Computed values

When CsRhPtGe2 (space group I-4m2) is calculated with r2SCAN, the heat of formation is -0.54 eV per atom.